Computed values

* AlBaGa2Zn (I-4m2): PBEsol volume 21 Å³ per atom